Calculated properties

r2SCAN meta-GGA run on K2VS2F in P-3m1 finished: field gradient Vzz (V) = -7.17 ×10²¹ V/m², field gradient's asymmetry (V) = 0.31, quadrupole coupling size (V) = 9.02 MHz, highest NQR line (V) = 1.91 MHz, field gradient Vzz (F) = -0.20 ×10²¹ V/m², field gradient's asymmetry (F) = 0.57
r2SCAN meta-GGA run on Hf3Zr3MnSb2 in P-62m finished: field gradient Vzz (Sb) = 0.49 ×10²¹ V/m², field gradient's asymmetry (Sb) = 0.20, quadrupole coupling size (Sb) = 6.46 MHz, highest NQR line (Sb) = 1.92 MHz
r2SCAN meta-GGA run on A15 Nb3Ge finished: field gradient Vzz (Nb) = 8.55 ×10²¹ V/m², field gradient's asymmetry (Nb) = 0.00, quadrupole coupling size (Nb) = 66.1 MHz, highest NQR line (Nb) = 11.0 MHz, field gradient Vzz (Ge) = 0.00 ×10²¹ V/m²
r2SCAN meta-GGA run on Mg8Pd2Sn in C2/m finished: field gradient Vzz (Sn) = 7.49 ×10²¹ V/m², field gradient's asymmetry (Sn) = 0.05
r2SCAN meta-GGA run on Pt3NiMn in #63 finished: field gradient Vzz (Mn) = -1.77 ×10²¹ V/m², field gradient's asymmetry (Mn) = 0.40, quadrupole coupling size (Mn) = 14.1 MHz, highest NQR line (Mn) = 4.12 MHz, field gradient Vzz (Ni) = 6.07 ×10²¹ V/m², field gradient's asymmetry (Ni) = 0.01
r2SCAN meta-GGA run on PdZr3O in #63 finished: field gradient Vzz (O) = -0.86 ×10²¹ V/m², field gradient's asymmetry (O) = 0.22, quadrupole coupling size (O) = 0.535 MHz, highest NQR line (O) = 0.159 MHz
r2SCAN meta-GGA run on Al3Cu2NiTi2Sc in #38 finished: field gradient Vzz (Sc) = -2.00 ×10²¹ V/m², field gradient's asymmetry (Sc) = 0.70, quadrupole coupling size (Sc) = 10.6 MHz, highest NQR line (Sc) = 2.16 MHz, field gradient Vzz (Ti) = -2.59 ×10²¹ V/m², field gradient's asymmetry (Ti) = 0.49
r2SCAN+rVV10 run on Y4GeBi2Se in #10 finished: field gradient Vzz (Ge) = -0.99 ×10²¹ V/m², field gradient's asymmetry (Ge) = 0.30, quadrupole coupling size (Ge) = 4.70 MHz, highest NQR line (Ge) = 0.778 MHz, field gradient Vzz (Se) = 2.76 ×10²¹ V/m², field gradient's asymmetry (Se) = 0.96
r2SCAN meta-GGA run on ScY3K4O8 in #166 finished: field gradient Vzz (Y) = 9.43 ×10²¹ V/m², field gradient's asymmetry (Y) = 0.20, field gradient Vzz (Sc) = 2.47 ×10²¹ V/m², field gradient's asymmetry (Sc) = 0.00, quadrupole coupling size (Sc) = 13.1 MHz, highest NQR line (Sc) = 2.81 MHz
r2SCAN meta-GGA run on MnLi5N4 in #59 finished: field gradient Vzz (Mn) = 1.73 ×10²¹ V/m², field gradient's asymmetry (Mn) = 0.60, quadrupole coupling size (Mn) = 13.8 MHz, highest NQR line (Mn) = 3.90 MHz
r2SCAN meta-GGA run on Al4NiLa3 in #59 finished: field gradient Vzz (Ni) = 11.9 ×10²¹ V/m², field gradient's asymmetry (Ni) = 0.01, quadrupole coupling size (Ni) = 46.7 MHz, highest NQR line (Ni) = 23.4 MHz
r2SCAN meta-GGA run on Al9La2Ca in #166 finished: field gradient Vzz (Ca) = 0.67 ×10²¹ V/m², field gradient's asymmetry (Ca) = 0.00, quadrupole coupling size (Ca) = 0.665 MHz, highest NQR line (Ca) = 0.143 MHz, field gradient Vzz (La) = 0.09 ×10²¹ V/m², field gradient's asymmetry (La) = 0.00